Computed values

[DFT-HSE06] SrTe (P63/mmc): volume of the conventional unit cell = 152.1 Å³, number of formula units Z = 2
[DFT-r2SCAN] Ga2EuSb2O7 (R32, #155): unit cell volume (hexagonal axes, 36 atoms) = 599.0 Å³
[r2SCAN+D3(BJ)] titanium ditelluride (R-3m, #166): cell volume V (hexagonal axes) = 251.8 Å³, number of atoms in the cell = 9
[PET-OMAD-S (machine-learned potential)] SiGe (Imm2, #44): unit-cell volume = 254.7 Å³, number of formula units Z = 6